| crystal | space group | method | upper edge divided by lower edge of the lowest-frequency gap in the r2SCAN phonon spectrum (set to 1 without a gap) | r2SCAN zero-point vibrational energy [meV/atom] | S_vib(298 K, r2SCAN) [J/(mol K)] |
|---|---|---|---|---|---|
| BaSrMgWO6 | F-43m, No. 216 | r2SCAN, harmonic | 1.09 | 60.4 | 229 |